{"compound": "MgBi2F12", "space_group": "P-1", "system": "n-type conduction", "method": "HSE06 + SOC", "S (900 K, doping 1e+18 cm⁻³) [μV K⁻¹]": -632, "S (900 K, doping 1e+19 cm⁻³) [μV K⁻¹]": -434, "S (900 K, doping 1e+20 cm⁻³) [μV K⁻¹]": -241, "S (900 K, doping 1e+21 cm⁻³) [μV K⁻¹]": -81}
{"compound": "Ga2ZnMn3", "space_group": "P4/mmm", "method": "r2SCAN meta-GGA", "elastic shear modulus [GPa]": 55.8, "E-modulus [GPa]": 139, "lateral contraction ratio ν": 0.24, "density [g/cc]": 7.26, "incompressibility K [GPa]": 90.0, "universal anisotropy index (5G_V/G_R + K_V/K_R − 6)": 1.5}
{"compound": "WNbSr2N5", "space_group": "Cmc2_1", "method": "r2SCAN meta-GGA", "elastic constant C44 [GPa]": 53.2, "elastic constant C55 [GPa]": 45.9, "elastic constant C66 [GPa]": 65.1}
{"compound": "SiGe", "space_group": "P1", "system": "neutral missing Ge atom (site 2 of 7), supercell size: 28 atoms, chemical potential limit: Ge-rich", "method": "DFT-LDA", "remark": "doubtful: it includes the strain energy of another functional's geometry", "energy of formation [eV]": 3.0}
{"compound": "1L-ZrNCl/NbS2 interface", "method": "r2SCAN+rVV10 with HSE06 band edges", "remark": "this method failed a lab check: a barrier's change between two contacts, against spectra", "φ_Bn [eV]": 1.637, "φ_Bp [eV]": 1.244}
{"compound": "Cu6TiY", "space_group": "Pmm2", "method": "SevenNet-l3i5 (machine-learned potential)", "volume per atom [A^3/atom]": 15}
{"compound": "chalcopyrite CdGeP2", "method": "r2SCAN meta-GGA", "dimensionless Fröhlich coupling strength for electrons": 0.103, "electron polaron binding energy E_p [meV]": 4.0, "electron polaron mass [mₑ]": 0.11, "hole Fröhlich parameter α_h": 0.167, "E_b (hole polaron) [meV]": 6.5, "average energy of the polar longitudinal-optic modes [meV]": 39}
{"compound": "Ir2RuMg2Sc5", "space_group": "P4/mbm", "system": "99Ru Mössbauer spectrum", "method": "r2SCAN meta-GGA", "Ru IS vs. Ru metal [mm/s]": 0.18, "Ru Mössbauer quadrupole coupling constant e²qQ [mm/s]": -0.98, "ruthenium electric field gradient (V_zz) [×10²¹ V/m²]": -12.7, "asymmetry parameter of the electric field gradient at Ru": 0.00}
{"compound": "TaCu3Te2Se2", "space_group": "Cmm2", "method": "r2SCAN+rVV10 shifted to the HSE06 gap", "theoretical absorption onset relative to the band gap [eV]": 0.70, "photon energy at which the direct absorption coefficient reaches 10 μm⁻¹ [eV]": 2.77, "direct-transition absorption coefficient α(589 nm) [per μm]": 0.00, "theoretical maximum power conversion efficiency of a 0.5 μm thick solar cell from direct absorption [%]": 9.0}
{"compound": "V2Ta2BaO11", "space_group": "R-3m", "system": "(0001) surface, outermost layer half a layer of Ba, subsurface O", "method": "r2SCAN meta-GGA", "unoccupied surface-state position below the conduction band edge [eV]": 0.10, "isotropic surface stress f (tensile positive) [N/m]": 0.2}
{"compound": "AuGeF6", "space_group": "P-1", "method": "r2SCAN+rVV10", "volume per atom [A^3/atom]": 13}
{"compound": "Ga2InSr6", "space_group": "Immm", "method": "r2SCAN meta-GGA", "plasma frequency [eV]": 2.03, "Fermi-surface rms average of v_F [×10⁵ m/s]": 2.98, "product of resistivity and mean free path [×10⁻¹⁶ Ω m²]": 43.0, "plasma frequency along the direction where it is lowest [eV]": 1.50, "largest principal value of ω_p [eV]": 2.68, "ρλ product along the best axis [×10⁻¹⁶ Ω m²]": 34.4}
{"compound": "Ga3PdNb2", "space_group": "P6_3/mmc", "method": "r2SCAN meta-GGA", "Fermi-level DOS projected onto Nb 4d orbitals (per eV per Nb atom)": 0.53, "Fermi-level DOS projected onto Pd 4d orbitals (per eV per Pd atom)": 0.17, "Fermi-level DOS projected onto Ga 4s orbitals (per eV per Ga atom)": 0.008, "Fermi-level DOS projected onto Ga 4p orbitals (per eV per Ga atom)": 0.094}
{"compound": "CoNi5", "space_group": "C2/m", "system": "(001) surface, ending in half a plane of Ni over Ni, Ni and Co", "method": "r2SCAN meta-GGA", "isotropic surface stress f (tensile positive) [N/m]": 2.1}
{"compound": "CaY2O4", "space_group": "Pnma", "method": "HSE06 hybrid DFT", "enthalpy of formation [eV atom⁻¹]": -3.4}
{"compound": "CrZnMg2N4", "space_group": "I-42m", "method": "r2SCAN meta-GGA", "B/G": 2.19, "longitudinal wave speed c_L [km s⁻¹]": 7.74, "v_t [km s⁻¹]": 4.13, "average sound velocity [km s⁻¹]": 4.61, "Θ_D [K]": 604, "minimum lattice thermal conductivity [W/(m·K)]": 1.7}